At<sub>3</sub>Ba<sub>4</sub>H<sub>4</sub>I [I4mm] was studied in optB88-vdW, where its volume of the conventional unit cell (24 atoms) equals 741.1 Å³. Within Stillinger-Weber (force field), HgS<sub>3</sub>Se<sub>2</sub>Zn<sub>4</sub> [I-4m2] is found to have a unit cell volume of 438.8 Å³ and a number of atoms in the cell of 20. Within r²SCAN, 2H-AuAlO2 [P63/mmc] is found to have a volume of the unit cell of 88.88 Å³ and a number of formula units Z of 2. Within GGA-PBE, lutetium nickel borocarbide (LuNi<sub>2</sub>B<sub>2</sub>C) [I4/mmm] is found to have a cell volume of 127.3 Å³ and a number of atoms in the cell of 12. Within r²SCAN, gold (Au) is found to have a cell volume V of 71.06 Å³, a number of atoms in the cell of 4 and a volume per atom of 17.77 Å³. Within GGA-PBEsol, WPd<sub>9</sub>Au<sub>2</sub> intermetallic [I4/mmm] is found to have a volume of the conventional unit cell (Z = 4) of 717.7 Å³ and a volume per atom of 14.95 Å³. Within MACE-MPA-0 (machine-learned potential), Rb2TlInBr4 [P2/m] is found to have a volume of the conventional unit cell of 325.4 Å³ and a number of formula units Z of 1. As<sub>2</sub>Mo<sub>4</sub>Se<sub>11</sub> [P3] was studied in r²SCAN+D4, where its cell volume V (Z = 1) equals 427.5 Å³. Within r²SCAN+rVV10, AsTe<sub>3</sub>Y<sub>4</sub> [Cmmm] is found to have a unit cell volume of 446.7 Å³ and a number of formula units Z of 2. titanium tin selenide (TiSnSe<sub>4</sub>) [P222<sub>1</sub>] was studied in PET-MAD-S 1.6 (machine-learned potential), where its cell volume equals 366.7 Å³ and its number of formula units Z equals 2. tin germanide (SnGe) [F-43m] was studied in GFN1-xTB (tight binding), where its cell volume V equals 226.2 Å³ and its number of formula units Z equals 4. Within r²SCAN, Mg<sub>3</sub>Sn<sub>5</sub> intermetallic [P4/mmm] is found to have a cell volume V (8 atoms) of 195.7 Å³. Within PET-OMat-S (machine-learned potential), hafnium nickel silicide (HfNi<sub>2</sub>Si<sub>2</sub>) [P4/nmm] is found to have a unit cell volume of 135.5 Å³ and a number of atoms in the cell of 10. Within r²SCAN+D3(BJ), wolframite-type scandium niobate [P2/c] is found to have a unit cell volume of 138.4 Å³ and a number of formula units Z of 2. Within GGA-PBEsol, AlBO<sub>4</sub>Sr [Pccn] is found to have a volume of the conventional unit cell (Z = 8) of 765.5 Å³ and a volume per atom of 13.67 Å³. Ba2CdTl2Pb [P3m1] was studied in r²SCAN, where its cell volume (6 atoms) equals 205.6 Å³ and its volume per atom equals 34.26 Å³. ScTe2 [P-3m1] was studied in r²SCAN+rVV10, where its volume of the unit cell (3 atoms) equals 90.66 Å³. Within r²SCAN+D4, GaSCl [P3m1] is found to have a volume of the unit cell (Z = 1) of 70.44 Å³. Within r²SCAN, AlPSe4 [I-4] is found to have a unit-cell volume of 321.4 Å³, a number of atoms in the cell of 12 and a volume per atom of 26.78 Å³. yttrium nickel germanide (Y<sub>3</sub>Ni<sub>4</sub>Ge<sub>4</sub>) [Immm] was studied in HISS, where its volume of the unit cell equals 362.0 Å³, its number of formula units Z equals 2 and its volume per atom equals 16.46 Å³. Within rVV10, AsBrC [R3m] is found to have a volume of the conventional unit cell (hexagonal axes, 9 atoms) of 256.1 Å³. Within PBEsol+D3(BJ), MgBe2Zn2S5 [R3m] is found to have a volume of the conventional unit cell (hexagonal axes) of 519.1 Å³, a number of atoms in the cell of 30 and a volume per atom of 17.30 Å³. Within SCAN, ZrNbAl4 [F-43m] is found to have a volume of the unit cell (24 atoms) of 397.7 Å³. Within r²SCAN, zinc indium zirconium nitride (Zn<sub>18</sub>InZr<sub>20</sub>N<sub>40</sub>) [P1] is found to have a volume of the conventional unit cell of 989.1 Å³, a number of atoms in the cell of 79 and a volume per atom of 12.52 Å³. C3F6 [P-1] was studied in rVV10, where its volume of the unit cell (18 atoms) equals 221.9 Å³. hafnium vanadium niobium nitride (Hf<sub>2</sub>VNbN<sub>4</sub>) [Pmm2] was studied in GGA-PBEsol, where its volume of the conventional unit cell equals 83.17 Å³, its number of atoms in the cell equals 8 and its volume per atom equals 10.40 Å³. Within LAK, ScAsO4 [Cmmm] is found to have a volume of the unit cell (12 atoms) of 129.3 Å³. chromium disulfide (CrS<sub>2</sub>) [Fd-3m] was studied in PET-OMat-S (machine-learned potential), where its unit-cell volume (48 atoms) equals 859.8 Å³ and its volume per atom equals 17.91 Å³. Mn<sub>2</sub>RhGa intermetallic [P4/mmm] was studied in PET-OMat-S (machine-learned potential), where its unit cell volume (Z = 1) equals 56.93 Å³ and its volume per atom equals 14.23 Å³. RhNi<sub>3</sub>Cu<sub>3</sub>Al intermetallic [R3m] was studied in r²SCAN, where its cell volume V (hexagonal axes) equals 279.2 Å³, its number of atoms in the cell equals 24 and its volume per atom equals 11.63 Å³. Fe<sub>7</sub>Ir<sub>8</sub> intermetallic [P-3m1] was studied in r²SCAN, where its unit cell volume (15 atoms) equals 201.6 Å³ and its volume per atom equals 13.44 Å³. Within PET-MAD-S 1.6+D3(BJ) (machine-learned potential), KBeSb [P-6m2] is found to have a cell volume (3 atoms) of 81.32 Å³ and a volume per atom of 27.11 Å³.